Within r2SCAN, monoclinic barium titanium oxide (BaTiO₃) in C2/c, No. 15 (absolute temperature 300 K) is found to have a κ-weighted median phonon group velocity for transport along the least conductive direction of 1.5 km/s and a median relaxation time τ of the heat carriers in the most thermally resistive direction of 2.7 ps.

Ga2P3O9F3 in P63/m (at 300 K) was studied in r2SCAN, where its median phonon group velocity (heat-carrying modes) equals 2.7 km/s.

Within r2SCAN, Dion–Jacobson layered perovskite CsBiNb₂O₇ (absolute temperature 300 K) is found to have a median v_g of heat-carrying phonons along the κ_max direction of 1.8 km/s and a median lifetime of the phonons responsible for heat conduction along the easiest heat-flow direction of 7.4 ps.

rhombohedral GeSbTe₃ in R3̄, No. 148 (absolute temperature 300 K) was studied in r2SCAN+rVV10, where its median v_g of heat-carrying phonons along the κ_max direction equals 1.2 km/s and its median lifetime of the phonons responsible for heat conduction along the easiest heat-flow direction equals 17 ps.

Within r2SCAN+rVV10, monoclinic K₂MgZn₂Se₄ in C2/m, No. 12 (absolute temperature 300 K) is found to have a κ-weighted median phonon group velocity for transport along the least conductive direction of 1.3 km/s and a median relaxation time τ of the heat carriers in the most thermally resistive direction of 5.1 ps.

Within r2SCAN+rVV10, orthorhombic Sr₂ScGaSe₅ in Cmc2₁, No. 36 (absolute temperature 300 K) is found to have a median v_g of heat-carrying phonons along the κ_max direction of 1.4 km/s and a median lifetime of the phonons responsible for heat conduction along the easiest heat-flow direction of 6.9 ps.

orthorhombic Sr₃In₂P₄ in Pnnm, No. 58 (absolute temperature 600 K) was studied in r2SCAN+rVV10, where its median v_g of heat-carrying phonons along the κ_max direction equals 2.0 km/s and its median lifetime of the phonons responsible for heat conduction along the easiest heat-flow direction equals 5.7 ps.

monoclinic manganese selenophosphate (MnPSe₃) in C2/m, No. 12 (absolute temperature 600 K) was studied in r2SCAN+rVV10, where its median v_g of heat-carrying phonons along the κ_max direction equals 2.0 km/s and its median lifetime of the phonons responsible for heat conduction along the easiest heat-flow direction equals 7.3 ps.

Within r2SCAN, orthorhombic potassium metaplumbate (K₂PbO₃) in Pnma, No. 62 (absolute temperature 300 K) is found to have a κ-weighted median phonon group velocity for transport along the least conductive direction of 1.2 km/s and a median relaxation time τ of the heat carriers in the most thermally resistive direction of 6.4 ps.

Within r2SCAN+rVV10, Ba2CaGa2P4 in C2/m (at 600 K) is found to have a κ-weighted median phonon group velocity for transport along the least conductive direction of 1.7 km/s and a median relaxation time τ of the heat carriers in the most thermally resistive direction of 7.1 ps.

Within r2SCAN, monoclinic Na₂Ca₃B₅O₈(SO₄)₂(OH)₂Cl in C2/c, No. 15 (absolute temperature 300 K) is found to have a median phonon group velocity (heat-carrying modes) of 3.1 km/s.

Within r2SCAN+U, monoclinic MgMnSi₂O₆ in C2/c, No. 15 (absolute temperature 600 K) is found to have a κ-weighted median phonon group velocity for transport along the least conductive direction of 2.4 km/s and a median relaxation time τ of the heat carriers in the most thermally resistive direction of 1.7 ps.